Calculated properties

## tetragonal LiBe2AlTe4 in I-42m, #121
r2SCAN+rVV10 results
electrons per atom (filled shells, Al 3p): 1.8
electrons per atom (filled shells, Te 5s): 1.6
band centre from the valence band top (filled shells, Te 5s): -10.82 eV
electrons per atom (filled shells, Te 5p): 4.4
band centre from the valence band top (filled shells, Te 5p): -2.26 eV

## LuPtP in P-6m2
r²SCAN results
electrons per atom (filled shells, P 3p): 3.8
band centre from the Fermi level (filled shells, P 3p): -4.37 eV

## hexagonal SrMo6Te6 in P-6, #174
r2SCAN+rVV10 results
electrons per atom (filled shells, Mo 4d): 5.2
band centre from the Fermi level (filled shells, Mo 4d): -3.10 eV
electrons per atom (filled shells, Te 5s): 1.8
band centre from the Fermi level (filled shells, Te 5s): -12.02 eV
electrons per atom (filled shells, Te 5p): 4.5
band centre from the Fermi level (filled shells, Te 5p): -3.54 eV

## monoclinic Gd3NbO7 in Pc, #7
r²SCAN results
electrons per atom (filled shells, Gd 5d): 1.2
band centre from the valence band top (filled shells, Gd 5d): -2.59 eV
electrons per atom (filled shells, Gd 4f): 7.1
band centre from the valence band top (filled shells, Gd 4f): -2.34 eV
electrons per atom (filled shells, Nb 4d): 2.5
band centre from the valence band top (filled shells, Nb 4d): -3.93 eV

## Sr2Ir2InSi in P4mm
r²SCAN results
electrons per atom (filled shells, Si 3p): 3.1
band centre from the Fermi level (filled shells, Si 3p): -3.60 eV

## orthorhombic AgAu4Ge in Amm2, #38
r²SCAN results
electrons per atom (filled shells, Ge 4p): 2.7
band centre from the Fermi level (filled shells, Ge 4p): -4.24 eV

## monoclinic NaNp2F8 in C2/m, #12
r2SCAN+U results
electrons per atom (filled shells, Np 6d): 1.0
band centre from the Fermi level (filled shells, Np 6d): -6.32 eV
electrons per atom (filled shells, Np 5f): 3.8
band centre from the Fermi level (filled shells, Np 5f): -1.34 eV
electrons per atom (filled shells, F 2p): 5.5
band centre from the Fermi level (filled shells, F 2p): -5.33 eV

## monoclinic C13H12O5 in P21, #4
r2SCAN+rVV10 results
electrons per atom (filled shells, C 2p): 2.6
band centre from the valence band top (filled shells, C 2p): -5.08 eV
electrons per atom (filled shells, H 1s): 0.7
band centre from the valence band top (filled shells, H 1s): -5.54 eV
electrons per atom (filled shells, O 2p): 4.3
band centre from the valence band top (filled shells, O 2p): -4.43 eV

## orthorhombic La3Pt4Si4 in Immm, #71
r²SCAN results
electrons per atom (filled shells, Si 3p): 2.9
band centre from the Fermi level (filled shells, Si 3p): -3.38 eV

## rhombohedral YI3 in R-3, #148
r2SCAN+rVV10 results
electrons per atom (filled shells, Y 4d): 1.8
electrons per atom (filled shells, I 5p): 5.3
band centre from the valence band top (filled shells, I 5p): -1.41 eV

## orthorhombic K3TaO4 in Fmm2, #42
r²SCAN results
electrons per atom (filled shells, K 3p): 6.0
band centre from the valence band top (filled shells, K 3p): -11.67 eV
electrons per atom (filled shells, Ta 5d): 2.6
band centre from the valence band top (filled shells, Ta 5d): -2.13 eV
electrons per atom (filled shells, O 2p): 5.0
band centre from the valence band top (filled shells, O 2p): -1.09 eV

## trigonal ordered Ba0.5Ca0.5AuSn in P-3m1, #164
r²SCAN results
electrons per atom (filled shells, Ba 5p): 6.0
band centre from the Fermi level (filled shells, Ba 5p): -13.93 eV
electrons per atom (filled shells, Au 5d): 9.7
band centre from the Fermi level (filled shells, Au 5d): -4.72 eV
electrons per atom (filled shells, Sn 5s): 1.7
band centre from the Fermi level (filled shells, Sn 5s): -7.38 eV